* Mg2MnVO6 (P1): r2SCAN+U bulk/shear modulus ratio 1.79, v_l 7.98 km/s, transverse elastic wave velocity v_t 4.52 km/s, average elastic wave velocity v_m 5.02 km/s, Debye temperature θ_D 695 K, κ_min 2.0 W m-1 K-1
* hexagonal Al4SiC4: DFT-r2SCAN bulk/shear modulus ratio 1.33, v_l 10.9 km/s, transverse elastic wave velocity v_t 6.69 km/s, average elastic wave velocity v_m 7.38 km/s, Debye temperature θ_D 982 K, κ_min 2.7 W m-1 K-1
* NiCu4ZnAl2 (P4/mmm): DFT-r2SCAN (remark: metallic, and in good metals electrons carry most of the heat) bulk/shear modulus ratio 3.22, v_l 5.36 km/s, transverse elastic wave velocity v_t 2.51 km/s, average elastic wave velocity v_m 2.83 km/s, Debye temperature θ_D 367 K, κ_min 1.1 W m-1 K-1
* Bi2PdMg2 (Ibam): DFT-r2SCAN (remark: metallic, and in good metals electrons carry most of the heat) bulk/shear modulus ratio 3.23, v_l 3.01 km/s, transverse elastic wave velocity v_t 1.41 km/s, average elastic wave velocity v_m 1.58 km/s, Debye temperature θ_D 163 K, κ_min 0.39 W m-1 K-1